DFT results

Formula & Symmetry & Method & Remark & Result \\
\hline
Cs8As2Se9 & P-1 & HSE06+D3 & - & cell volume V 1405 Å³; number of formula units Z 2; volume per atom 36.97 Å³ \\
orthorhombic Zr$_4$Zn$_2$O & Pbam & r2SCAN meta-GGA & - & cell volume V 260.5 Å³; number of atoms in the cell 14 \\
trigonal ordered Zr$_{0.75}$Ti$_{0.25}$Bi & P3m1 & GGA-PBEsol & - & cell volume V (8 atoms) 201.1 Å³ \\
tetragonal V$_8$FeCoZn$_2$ & I4/mmm & r2SCAN meta-GGA & doubtful & cell volume V 317.8 Å³; number of formula units Z 2 \\
rhombohedral Zr$_2$AlC & R-3m & PET-OMat-S (machine-learned potential) & - & cell volume V (hexagonal axes) 208.4 Å³; number of formula units Z 3 \\
HfNb2CN2 & C2/m & GGA-PBEsol & - & cell volume V (Z = 2) 132.0 Å³; volume per atom 11.00 Å³ \\
rhombohedral Mg$_4$Zn$_2$Ga & R-3m & r2SCAN meta-GGA & - & cell volume V (hexagonal axes, 21 atoms) 412.2 Å³ \\
LaHf4Mo2 & C2/m & r2SCAN meta-GGA & - & cell volume V 1838 Å³; number of atoms in the cell 84; volume per atom 21.88 Å³ \\
tetragonal MgAg$_2$SiS$_4$ & I-42m & PET-OMat-S+D3(BJ) (machine-learned potential) & - & cell volume V (Z = 2) 338.8 Å³ \\
cubic potassium hexachlorostannate(IV) & Fm-3m & PET-MAD-S 1.6 (machine-learned potential) & - & cell volume V 1001 Å³; number of formula units Z 4; volume per atom 27.79 Å³ \\
tetragonal RbAlTe$_2$ & I4/mcm & r2SCAN meta-GGA & - & cell volume V (16 atoms) 558.1 Å³ \\
orthorhombic LuWO$_4$ & Cmmm & DFT-LDA & - & cell volume V (12 atoms) 146.8 Å³; volume per atom 12.23 Å³ \\
monoclinic La$_3$RuI$_3$ & P2$_1$/m & r²SCAN+rVV10 & - & cell volume V 509.2 Å³; number of formula units Z 2 \\
monoclinic Ba$_2$AgF$_7$ & C2/m & r²SCAN+rVV10 & - & cell volume V (20 atoms) 321.2 Å³ \\
orthorhombic TiTa$_2$NbC$_4$ & Pmm2 & HISS & - & cell volume V 85.44 Å³; number of atoms in the cell 8; volume per atom 10.68 Å³ \\
rhombohedral Li$_2$SiTeO$_6$ & R3 & r2SCAN meta-GGA & - & cell volume V (hexagonal axes, 30 atoms) 295.1 Å³ \\
tetragonal ordered InAs$_{0.8}$Sb$_{0.2}$ & I-4 & PET-OMat-S (machine-learned potential) & - & cell volume V (20 atoms) 618.9 Å³; volume per atom 30.95 Å³ \\
monoclinic RbCdI$_2$Cl & P2$_1$/m & r²SCAN+rVV10 & - & cell volume V (Z = 2) 379.3 Å³ \\
orthorhombic C5H9EuN2O8 & C2221, #20 & r²SCAN+rVV10 & - & cell volume V (100 atoms) 1062 Å³ \\
CeCm5N6 & C2/m & r2SCAN meta-GGA & - & cell volume V 382.6 Å³; number of atoms in the cell 24 \\
cubic Mg$_2$Rh$_6$C & Fm-3m & HSE06 hybrid DFT & - & cell volume V (36 atoms) 478.4 Å³ \\
tetragonal Ba$_2$HfZrO$_6$ & P4/mmm & PW91 & - & cell volume V 149.7 Å³; number of atoms in the cell 10; volume per atom 14.97 Å³ \\
tetragonal iron tetraboride & P4$_2$/nmc & r2SCAN meta-GGA & - & cell volume V 67.00 Å³; number of atoms in the cell 10 \\
VMo2N3 & Pmn21 & r2SCAN meta-GGA & - & cell volume V 114.1 Å³; number of formula units Z 2 \\
SnHfO4 & Cmmm & DFT-LDA & - & cell volume V (Z = 2) 145.9 Å³ \\
orthorhombic Au$_2$TeS & Cmc2$_1$ & r2SCAN meta-GGA & - & cell volume V 406.7 Å³; number of formula units Z 4; volume per atom 25.42 Å³ \\
orthorhombic Sm$_3$InS$_6$ & Pnnm & r2SCAN meta-GGA & - & cell volume V (40 atoms) 894.4 Å³ \\
tetragonal PbZnTe$_2$ & I4/mcm & DFT-LDA & - & cell volume V (Z = 4) 431.6 Å³ \\
cubic Gd$_3$ScO & Pm-3m & LDA+U & not the ground state & cell volume V 109.9 Å³; number of formula units Z 1 \\
tetragonal K$_3$BeF$_5$ & I4/mcm & r²SCAN+rVV10 & - & cell volume V (Z = 4) 524.9 Å³ \\
tetragonal KNa$_2$Ba$_2$H$_5$Br$_2$ & I4/mmm & r2SCAN meta-GGA & - & cell volume V 525.1 Å³; number of atoms in the cell 24; volume per atom 21.88 Å³ \\
monoclinic CaYbHf$_2$O$_6$ & P2$_1$/m & r2SCAN meta-GGA & - & cell volume V (20 atoms) 253.8 Å³ \\